DFT-r2SCAN gives NbOsSb (F-43m) a mass per unit volume of 11.28 g/cc, an energy above the convex hull of competing phases of -140 meV per atom and an E_coh of 6.09 eV atom⁻¹. DFT-r2SCAN predicts that PaHfTc2 (Fm-3m) has a mass per unit volume of 13.43 g/cc, an E_coh of 6.70 eV atom⁻¹ and a Fermi-level density of states of 0.63 per eV per atom. r2SCAN+U gives MoOF2 (P2/m) a mass per unit volume of 3.96 g/cc. r2SCAN+rVV10 predicts that KF·5H2O (P1) (without spin polarization) has a mass per unit volume of 1.98 g/cc and an E_coh of 3.59 eV atom⁻¹. r2SCAN+rVV10 gives BiCuS2 (Pnma) a mass per unit volume of 6.48 g/cc, an energy above the convex hull of competing phases of -3 meV per atom and an E_coh of 3.58 eV atom⁻¹. Experimentally, it has a density of 6.38 g/cm³ (emplectite, 298 K). DFT-r2SCAN gives LiB2O2N (Cc) a mass per unit volume of 3.06 g/cc and an E_coh of 6.08 eV atom⁻¹. DFT-r2SCAN predicts that BTON (BaTaO2N) (Pmc21) has a mass per unit volume of 8.56 g/cc, an energy above the convex hull of competing phases of 6 meV per atom and an E_coh of 6.75 eV atom⁻¹. r2SCAN+rVV10 predicts that cotunnite-type plumbous bromide (Pnma) has a mass per unit volume of 6.73 g/cc, an energy above the convex hull of competing phases of -393 meV per atom and an E_coh of 3.08 eV atom⁻¹. In experiments on it, the density is 6.667 g/cm³ and the cohesive energy is 167.6 kcal/mol, or 2.423 eV per atom (298 K).